DFT results

HSE06 gives CuY$_5$S$_4$ in C2/m, #12 a volume of the conventional unit cell (20 atoms) of 428.6 Å³. PET-OMat-S (machine-learned potential) predicts that Mn$_2$CdO$_4$ in Imma, #74 has a volume of the conventional unit cell (28 atoms) of 352.0 Å³ and a volume per atom of 12.57 Å³.